Calculations on BaAuSn2 (space group Cmcm) with r²SCAN yield a 450 nm reflectance of 49 %, a 550 nm reflectance of 48 %, a 633 nm reflectance of 47 % and a 650 nm reflectance of 47 %.
With HSE06, we obtain for HgZn2S3 (space group R3m) a calculated widest DOS gap near the Fermi level EF of 1.778 eV and a calculated occupied-unoccupied gap of 1.778 eV.
Calculations on AuTeI (space group P21/c) with r²SCAN yield a formation energy of -0.2 eV per atom.
Calculations on the point defect Mn_{Al} in CaAl2SiO6 (space group Cc) (crystallographic site 4a located at 0.3, 0.4, 0.97) with HSE06 (remark: further charges may be stable) yield a double donor level (2+/+) above Ev of 0.87 eV, a double donor level (2+/+) below Ec of 5.77 eV, a donor level (+/0) above Ev of 2.47 eV, a donor ionization energy (+/0) of 4.17 eV, an acceptor ionization energy (0/−) of 3.81 eV and an acceptor level (0/−) below Ec of 2.84 eV.
With r²SCAN, we obtain for BaRhSiN (space group P4/nmm) a Ba 5d contribution to N(EF) in states per eV per Ba atom of 0.029, a Rh 4d contribution to N(EF) in states per eV per Rh atom of 0.12, a Si 3p contribution to N(EF) in states per eV per Si atom of 0.044 and a N 2p contribution to N(EF) in states per eV per N atom of 0.055.
With r²SCAN+rVV10, we obtain for BaMg2As2(0001)/MgF2(100) a separation work of 0.53 J m⁻², a minimum interfacial distance of 2.01 Å and an interface dipole Δ of -0.42 eV.
With r²SCAN, we obtain for Fe2Ni (space group P-3m1) a 450 nm reflectance of 55 %, a 550 nm reflectance of 61 %, a 633 nm reflectance of 59 % and a 650 nm reflectance of 59 %.
Calculations on C16H16CaO5S (space group Cmc21) with r²SCAN+rVV10 yield an elastic modulus c44 of 10.2 GPa, an elastic modulus c55 of 4.3 GPa and an elastic modulus c66 of 2.1 GPa.
With r²SCAN, we obtain for DyAl3 (space group P63/mmc) a mean interband ε″ (800–2500 nm) of 40.
Calculations on HoTe(100)/YPd3(100) with r²SCAN+rVV10 yield a separation work of 2.52 J m⁻², a minimum interfacial distance of 2.50 Å and a contact potential difference Φ(HoTe) − Φ(YPd3) of -1.44 eV.
With r²SCAN+rVV10, we obtain for SiSe2 (space group Cmc21) a calculated monolayer band gap of 1.54 eV and a calculated Eg,dir (monolayer) of 1.69 eV.
With r²SCAN, we obtain for Y3Ni19B10 (space group C2/m) an elastic modulus c46 of -2.7 GPa.